Calculated properties

Cr$_{2}$U (No. 227) by optPBE-vdW -> volume of the unit cell 361.5 Å³, number of atoms in the cell 24
Al2GaP2As (Cm) by GFN1-xTB (tight binding) -> volume of the unit cell 524.6 Å³, number of atoms in the cell 24
FeB-type TiSi (Pnma) by BEEF-vdW -> volume of the unit cell 118.5 Å³, number of formula units Z 4, volume per atom 14.81 Å³
fergusonite O$_{4}$TaY (No. 15) by GGA-PBEsol -> volume of the unit cell 289.8 Å³, number of atoms in the cell 24
Hg$_{2}$LiTe$_{4}$Tl (No. 121) by GGA-PBEsol -> volume of the unit cell 542.9 Å³, number of formula units Z 2
CrMn$_{3}$W$_{2}$ (No. 166) by PET-OMat-S (machine-learned potential) -> volume of the unit cell (hexagonal axes) 226.8 Å³, number of atoms in the cell 18
AuIr$_{5}$ (No. 65) by r²SCAN -> volume of the unit cell 177.7 Å³, number of atoms in the cell 12, volume per atom 14.81 Å³
VZn3Ga3 (R-3m) by PET-MAD-S 1.6 (machine-learned potential) -> volume of the unit cell (hexagonal axes, 21 atoms) 327.3 Å³
HfSeTe (C2/m) by DFT-LDA -> volume of the unit cell (12 atoms) 305.2 Å³
BaS$_{2}$Y (No. 194) by r²SCAN -> volume of the unit cell (Z = 2) 207.3 Å³
Al$_{5}$Nb (No. 167) by GGA-PBE -> volume of the unit cell (hexagonal axes, Z = 6) 590.3 Å³
WNbS4 (P-3m1) by vdW-DF-cx -> volume of the unit cell (Z = 2) 218.6 Å³
C$_{3}$MoW$_{3}$ (No. 186) by r²SCAN -> volume of the unit cell 158.2 Å³, number of formula units Z 2
SiZn$_{2}$ (No. 225) by r2SCAN+D3(BJ) -> volume of the unit cell 194.9 Å³, number of formula units Z 4
CuF$_{4}$In (No. 12) by PBE+U+D3(BJ) (remark: doubtful) -> volume of the unit cell (12 atoms) 171.6 Å³
In$_{4}$N$_{13}$P$_{3}$Si$_{3}$ (No. 218) by r²SCAN -> volume of the unit cell 584.2 Å³, number of formula units Z 2, volume per atom 12.70 Å³
normal spinel Fe$_{2}$O$_{4}$Zn by vdW-DF2 -> volume of the unit cell (56 atoms) 646.2 Å³
NNb (No. 225) by PET-OMAD-S (machine-learned potential) -> volume of the unit cell 83.99 Å³, number of formula units Z 4
InPtSc (No. 189) by r²SCAN -> volume of the unit cell 174.6 Å³, number of atoms in the cell 9, volume per atom 19.40 Å³
S$_{2}$Zr (No. 166) by r2SCAN+rVV10 -> volume of the unit cell (hexagonal axes) 210.4 Å³, number of formula units Z 3, volume per atom 23.38 Å³
RhSi (No. 14) by GGA-PBE -> volume of the unit cell 107.5 Å³, number of formula units Z 4
MnPt2Al (P4/mmm) by PET-OMat-S (machine-learned potential) (remark: not the ground state) -> volume of the unit cell 59.23 Å³, number of formula units Z 1
AgLi$_{2}$NbO$_{4}$ (No. 121) by r²SCAN -> volume of the unit cell 203.4 Å³, number of formula units Z 2
GeSi10C (P3m1) by MACE-MPA-0 (machine-learned potential) -> volume of the unit cell 228.8 Å³, number of formula units Z 1, volume per atom 19.07 Å³